DFT results

We ran r2SCAN with independent particles and HSE06's gap on TiSnO4 (Pnc2) (gap: HSE06, wavelength: 589, thickness: 500) and found that its spread in the absorption edge across light polarizations is 0.03 eV, its absorption coefficient at 589 nm is 0.00 per μm, its theoretical maximum solar cell efficiency for a film 500 nm thick is 0.0 %, its electronic contribution to the relative permittivity at the independent-particle level is 4.59 and its Abbe's number is 26.4.